1. La2Cu4GaSi3 [P-4m2]: r2SCAN 4s orbital population per Ga atom (occupied states) 1.2, Ga 4s-band center vs. E_F (occupied states) -6.50 eV, 4p orbital population per Ga atom (occupied states) 2.4, Ga 4p-band center vs. E_F (occupied states) -3.37 eV, 3p orbital population per Si atom (occupied states) 3.2, Si 3p-band center vs. E_F (occupied states) -2.97 eV
2. Sc5Co2In2Ga [P4/mbm]: r2SCAN 5p orbital population per In atom (occupied states) 2.5, In 5p-band center vs. E_F (occupied states) -2.44 eV, 4s orbital population per Ga atom (occupied states) 1.3, Ga 4s-band center vs. E_F (occupied states) -6.34 eV, 4p orbital population per Ga atom (occupied states) 2.7, Ga 4p-band center vs. E_F (occupied states) -1.86 eV